Simulation summary

Crystal	Symmetry	Method	Remark	Result
ScSeF	Cmcm, #63	GGA-PBEsol	-	volume of the conventional unit cell (Z = 4) 213.8 Å³
AgSb	Cmcm, #63	optPBE-vdW	-	volume of the conventional unit cell 188.6 Å³; number of atoms in the cell 8
Al₂GaInSb₄	P4̄m2, #115	r²SCAN	-	volume of the conventional unit cell (8 atoms) 245.6 Å³
NbMn₂NiO₈	C2/c, #15	PBE+U	-	volume of the conventional unit cell 504.0 Å³; number of formula units Z 4; volume per atom 10.50 Å³
As4Te5	P21/m	r2SCAN+D3(BJ)	-	volume of the conventional unit cell (Z = 2) 594.4 Å³
ReKCl₆	F4̄3m, #216	r2SCAN+rVV10	-	volume of the conventional unit cell (Z = 4) 882.9 Å³; volume per atom 27.59 Å³
Cd2Mg5S7	R3m	GGA-PBEsol	-	volume of the conventional unit cell (hexagonal axes, 42 atoms) 973.8 Å³
SnSiO₄	Cmmm, #65	GGA-PBEsol	-	volume of the conventional unit cell 119.5 Å³; number of atoms in the cell 12
NbRbTeO₆	Imma, #74	r²SCAN	-	volume of the conventional unit cell 545.8 Å³; number of atoms in the cell 36
BAl₄PAs₄	Cm, #8	MACE-MPA-0 (machine-learned potential)	-	volume of the conventional unit cell 421.7 Å³; number of atoms in the cell 20; volume per atom 21.09 Å³
SrSe2	C2/c	HSE	-	volume of the conventional unit cell (Z = 4) 353.4 Å³; volume per atom 29.45 Å³
PtNb₂Zr	Ama2, #40	PET-MAD-S 1.6 (machine-learned potential)	-	volume of the conventional unit cell (16 atoms) 290.9 Å³
Co₅MgF₁₂	Cmmm, #65	PBE+U	-	volume of the conventional unit cell 429.5 Å³; number of formula units Z 2
Cu₂Mg₂Ba₃P₄	P3̄m1, #164	HSE12s	-	volume of the conventional unit cell (Z = 1) 266.7 Å³
Pb₃SnCs₄Br₁₂	I4/m, #87	HSE	-	volume of the conventional unit cell (40 atoms) 1636 Å³; volume per atom 40.90 Å³
hexagonal diamond Si	P63/mmc	PET-OMAD-S (machine-learned potential)	-	volume of the conventional unit cell 80.12 Å³; number of atoms in the cell 4
Bi₄GaIn₃	I4̄2m, #121	LDA	-	volume of the conventional unit cell 556.2 Å³; number of formula units Z 2; volume per atom 34.76 Å³
Sr2ZnPAs	P21/m	HSE	-	volume of the conventional unit cell 280.8 Å³; number of atoms in the cell 10
Zr₆C₃O₂	C2/m, #12	MACE-MPA-0 (machine-learned potential)	-	volume of the conventional unit cell 306.3 Å³; number of atoms in the cell 22
Al₅GaP₆	P3m1, #156	GFN1-xTB (tight binding)	-	volume of the conventional unit cell 259.3 Å³; number of formula units Z 1
cubic perovskite MgRbF₃	Pm3̄m, #221	GGA-PBE	-	volume of the conventional unit cell 70.45 Å³; number of formula units Z 1
MnN	Fm3̄m, #225	MACE-MPA-0 (machine-learned potential)	not the ground state	volume of the conventional unit cell (8 atoms) 72.74 Å³; volume per atom 9.093 Å³
CoCdO₂	P4/mmm, #123	MACE-MPA-0 (machine-learned potential)	-	volume of the conventional unit cell (Z = 1) 48.45 Å³
D022 Ni₃V	-	OFR2	-	volume of the conventional unit cell 86.24 Å³; number of atoms in the cell 8; volume per atom 10.78 Å³